DFT results

formula	space group	method	result
PbSn3Te4	Pm-3m	HSE06 + spin-orbit coupling	Seebeck coefficient at zero doping and 300 K with 1/τ(E) ∝ DOS(E) 32 uV/K; Seebeck coefficient at zero doping and 600 K with 1/τ(E) ∝ DOS(E) 16 uV/K; Seebeck coefficient at zero doping and 900 K with 1/τ(E) ∝ DOS(E) 16 uV/K
Ag2SiTe2Se	Cmc21	HSE06 + spin-orbit coupling	Seebeck coefficient at zero doping and 600 K with 1/τ(E) ∝ DOS(E) -865 uV/K; Seebeck coefficient at zero doping and 900 K with 1/τ(E) ∝ DOS(E) -574 uV/K